According to r²SCAN+rVV10, the 237Np Mössbauer effect in monoclinic Tl$_3$Bi$_2$NpTe$_6$ in #12 has an isomeric shift of Np referred to NpAl$_2$ of 22 mm/s.

According to r²SCAN, the 237Np Mössbauer spectrum of Rb3NpGe2O8 in C2/m has an isomeric shift of Np referred to NpAl$_2$ of -36 mm/s.

At the r²SCAN+rVV10 level, the 237Np Mössbauer spectrum of K3AgNp2Se6 in C2/m shows an isomeric shift of Np referred to NpAl$_2$ of 2 mm/s.

According to r²SCAN+rVV10, the 237Np Mössbauer effect in rhombohedral Na$_4$CeNp$_3$Te$_8$ in #166 has an isomeric shift of Np referred to NpAl$_2$ of 24 mm/s.